1. Ti2Pt in I4/mmm: r2SCAN, quasi-harmonic to first order, at constant pressure, with the electrons' part, if any heat capacity at constant pressure at 300 K by r2SCAN 72.0 J/(mol K)
2. rock-salt niobium carbide (NbC): r2SCAN, quasi-harmonic to first order, at constant pressure, with the electrons' part, if any heat capacity at constant pressure at 300 K by r2SCAN 38.4 J/(mol K) [experimental value: heat capacity 37.32 J/(mol K) (300 K)]
3. Mg2Co5B4 in Pbam, no. 55: r2SCAN, quasi-harmonic to first order, at constant pressure, with the electrons' part, if any heat capacity at constant pressure at 300 K by r2SCAN 221 J/(mol K)
4. Ti4GaC3 in P63/mmc, no. 194: r2SCAN, quasi-harmonic to first order, at constant pressure, with the electrons' part, if any heat capacity at constant pressure at 300 K by r2SCAN 150.4 J/(mol K)
5. CuSb in P63/mmc: r2SCAN+rVV10, quasi-harmonic to first order, at constant pressure, with the electrons' part, if any heat capacity at constant pressure at 300 K by r2SCAN 50.4 J/(mol K)
6. samarium aluminate perovskite (SmAlO3): r2SCAN, quasi-harmonic to first order, at constant pressure, with the electrons' part, if any heat capacity at constant pressure at 300 K by r2SCAN 92.5 J/(mol K)
7. ordered Hf0.25Ti0.75N in Pm-3m, no. 221: r2SCAN, quasi-harmonic to first order, at constant pressure, with the electrons' part, if any heat capacity at constant pressure at 300 K by r2SCAN 39.8 J/(mol K)
8. Cr4SnS8 in F-43m, no. 216: r2SCAN, quasi-harmonic to first order, at constant pressure, with the electrons' part, if any heat capacity at constant pressure at 300 K by r2SCAN 289 J/(mol K)
9. BeSiN2 (beryllium silicon nitride) in P-4m2, no. 115: r2SCAN, quasi-harmonic to first order, at constant pressure, with the electrons' part, if any heat capacity at constant pressure at 300 K by r2SCAN 50.4 J/(mol K)
10. BaGe4O9 (barium tetragermanate) in P321, no. 150: r2SCAN, quasi-harmonic to first order, at constant pressure, with the electrons' part, if any heat capacity at constant pressure at 300 K by r2SCAN 252 J/(mol K)
11. CoAlB3O7(OH) in Fmm2, no. 42: r2SCAN, quasi-harmonic to first order, at constant pressure, with the electrons' part, if any heat capacity at constant pressure at 300 K by r2SCAN 178 J/(mol K)
12. TiNb3B8 in P6/mmm, no. 191: r2SCAN, quasi-harmonic to first order, at constant pressure, with the electrons' part, if any heat capacity at constant pressure at 300 K by r2SCAN 196 J/(mol K)
13. LuMoO4 in C2/c: r2SCAN, quasi-harmonic to first order, at constant pressure, with the electrons' part, if any heat capacity at constant pressure at 300 K by r2SCAN 116.4 J/(mol K)
14. Mg2GeSiP4 in I-4, no. 82: r2SCAN, quasi-harmonic to first order, at constant pressure, with the electrons' part, if any heat capacity at constant pressure at 300 K by r2SCAN 170.4 J/(mol K)
15. WRu3 in P63/mmc, no. 194: r2SCAN, quasi-harmonic to first order, at constant pressure, with the electrons' part, if any heat capacity at constant pressure at 300 K by r2SCAN 98.0 J/(mol K)
16. Mg2IrCu3 in R-3m, no. 166: r2SCAN, quasi-harmonic to first order, at constant pressure, with the electrons' part, if any heat capacity at constant pressure at 300 K by r2SCAN 144.6 J/(mol K)
17. Ca6TiO8 in Fm-3m, no. 225: r2SCAN, quasi-harmonic to first order, at constant pressure, with the electrons' part, if any heat capacity at constant pressure at 300 K by r2SCAN 309 J/(mol K)
18. MnCu3 in Pm-3m, no. 221: r2SCAN, quasi-harmonic to first order, at constant pressure, with the electrons' part, if any heat capacity at constant pressure at 300 K by r2SCAN 98.4 J/(mol K)
19. LiMgMn2GeAs in P4mm, no. 99: r2SCAN, quasi-harmonic to first order, at constant pressure, with the electrons' part, if any heat capacity at constant pressure at 300 K by r2SCAN 143.4 J/(mol K)
20. Th3P2N2 in R-3m, no. 166: r2SCAN, quasi-harmonic to first order, at constant pressure, with the electrons' part, if any heat capacity at constant pressure at 300 K by r2SCAN 154.7 J/(mol K)
21. Sc2NiIn8 in P4/mmm, no. 123: r2SCAN, quasi-harmonic to first order, at constant pressure, with the electrons' part, if any heat capacity at constant pressure at 300 K by r2SCAN 278 J/(mol K)
22. InNbO4 (indium niobate) in P2/c, no. 13: r2SCAN, quasi-harmonic to first order, at constant pressure, with the electrons' part, if any heat capacity at constant pressure at 300 K by r2SCAN 114.6 J/(mol K)
23. Ca3ZnAl4O10 in Pca21, no. 29: r2SCAN, quasi-harmonic to first order, at constant pressure, with the electrons' part, if any heat capacity at constant pressure at 300 K by r2SCAN 326 J/(mol K)
24. Ba3Nb16O23 in Cmmm, no. 65: r2SCAN, quasi-harmonic to first order, at constant pressure, with the electrons' part, if any heat capacity at constant pressure at 300 K by r2SCAN 865 J/(mol K)
25. Tm (thulium) in Fm-3m, no. 225: r2SCAN, quasi-harmonic to first order, at constant pressure, with the electrons' part, if any heat capacity at constant pressure at 300 K by r2SCAN 25.9 J/(mol K) [experimental value: Tm (hcp, P63/mmc): heat capacity 26.9 J/(mol K) (293 K)]
26. MoPt2-type WPt2: r2SCAN, quasi-harmonic to first order, at constant pressure, with the electrons' part, if any heat capacity at constant pressure at 300 K by r2SCAN 74.7 J/(mol K)
27. ThCo2Ni3 in Cmmm: r2SCAN, quasi-harmonic to first order, at constant pressure, with the electrons' part, if any heat capacity at constant pressure at 300 K by r2SCAN 148.2 J/(mol K)
28. Ni3P2 in C2/m: r2SCAN, quasi-harmonic to first order, at constant pressure, with the electrons' part, if any heat capacity at constant pressure at 300 K by r2SCAN 116.0 J/(mol K)
29. ordered NiTe0.5S1.5 in R-3m, no. 166: r2SCAN+rVV10, quasi-harmonic to first order, at constant pressure, with the electrons' part, if any heat capacity at constant pressure at 300 K by r2SCAN 68.1 J/(mol K)
30. MgZrN2 in I41/amd, no. 141: r2SCAN, quasi-harmonic to first order, at constant pressure, with the electrons' part, if any heat capacity at constant pressure at 300 K by r2SCAN 78.0 J/(mol K)
31. rock-salt ZrN in Fm-3m: r2SCAN, quasi-harmonic to first order, at constant pressure, with the electrons' part, if any heat capacity at constant pressure at 300 K by r2SCAN 40.8 J/(mol K) [experimental value: heat capacity 40.4 J/(mol K) (B1, 298 K)]
32. Pt2HfO6 in Pnnm, no. 58: r2SCAN, quasi-harmonic to first order, at constant pressure, with the electrons' part, if any heat capacity at constant pressure at 300 K by r2SCAN 163.8 J/(mol K)